Calculated properties

MgGeP2 (110) deposited on AgAlS2 (110), coincidence cell 3; r2SCAN+rVV10 with dielectric-dependent hybrid r2SCAN band edges (remark: this method missed its lab check); valence band step from the substrate to the film 1.21 eV; conduction band step from the substrate to the film -0.33 eV
BaTiF6 (11-20) deposited on Ge2Sb2Te5 (0001); r2SCAN+rVV10 with HSE06 band edges; valence band step from the substrate to the film -5.87 eV; conduction band step from the substrate to the film 0.43 eV